Calculated properties

- triclinic C18H17Cl2NO5 (P1, #1): r2SCAN+rVV10 C 2p orbital occupancy per atom 2.7, centre of gravity of the occupied C 2p states with respect to the top of the valence band -5.09 eV, H 1s orbital occupancy per atom 0.7, centre of gravity of the occupied H 1s states with respect to the top of the valence band -5.70 eV, O 2p orbital occupancy per atom 4.4, centre of gravity of the occupied O 2p states with respect to the top of the valence band -4.10 eV
- monoclinic C20H16N2 (P2_1, #4): r2SCAN+rVV10 C 2p orbital occupancy per atom 2.8, centre of gravity of the occupied C 2p states with respect to the top of the valence band -5.65 eV, H 1s orbital occupancy per atom 0.7, centre of gravity of the occupied H 1s states with respect to the top of the valence band -6.83 eV, N 2p orbital occupancy per atom 3.1, centre of gravity of the occupied N 2p states with respect to the top of the valence band -6.74 eV
- CsRhF5 (Imma): DFT (r2SCAN) Cs 5p orbital occupancy per atom 6.0, centre of gravity of the occupied Cs 5p states with respect to the top of the valence band -5.56 eV, Rh 4d orbital occupancy per atom 6.6, centre of gravity of the occupied Rh 4d states with respect to the top of the valence band -3.21 eV, F 2p orbital occupancy per atom 5.5, centre of gravity of the occupied F 2p states with respect to the top of the valence band -3.52 eV
- orthorhombic indium oxide bromide (Pmmn, #59): r2SCAN+rVV10 In 5s orbital occupancy per atom 0.7, centre of gravity of the occupied In 5s states with respect to the top of the valence band -4.72 eV, In 5p orbital occupancy per atom 0.8, centre of gravity of the occupied In 5p states with respect to the top of the valence band -2.63 eV, O 2p orbital occupancy per atom 4.9, centre of gravity of the occupied O 2p states with respect to the top of the valence band -2.14 eV
- tetragonal NbMnNi2 (P4/mmm, #123): DFT (r2SCAN) Nb 4d orbital occupancy per atom 4.5, centroid of the occupied Nb 4d PDOS (EF = 0) -3.11 eV, Mn 3d orbital occupancy per atom 5.8, centroid of the occupied Mn 3d PDOS (EF = 0) -2.56 eV, Ni 3d orbital occupancy per atom 8.8, centroid of the occupied Ni 3d PDOS (EF = 0) -2.37 eV
- orthorhombic Sr2GaTiS5 (Cmc2_1, #36): DFT (r2SCAN) Ga 4s orbital occupancy per atom 1.0, centre of gravity of the occupied Ga 4s states with respect to the top of the valence band -9.13 eV, Ga 4p orbital occupancy per atom 1.7, Ti 3d orbital occupancy per atom 2.6, centre of gravity of the occupied Ti 3d states with respect to the top of the valence band -2.48 eV, S 3p orbital occupancy per atom 5.0
- orthorhombic Ni14IrPt (Amm2, #38): DFT (r2SCAN) Ni 3d orbital occupancy per atom 8.8, centroid of the occupied Ni 3d PDOS (EF = 0) -2.27 eV, Ir 5d orbital occupancy per atom 8.1, centroid of the occupied Ir 5d PDOS (EF = 0) -3.63 eV, Pt 5d orbital occupancy per atom 9.0, centroid of the occupied Pt 5d PDOS (EF = 0) -4.44 eV
- Ti(SO4)2·2H2O (P21/c): r2SCAN+rVV10 Ti 3d orbital occupancy per atom 1.9, centre of gravity of the occupied Ti 3d states with respect to the top of the valence band -4.07 eV, H 1s orbital occupancy per atom 0.4, centre of gravity of the occupied H 1s states with respect to the top of the valence band -7.14 eV, S 3p orbital occupancy per atom 1.2, centre of gravity of the occupied S 3p states with respect to the top of the valence band -6.01 eV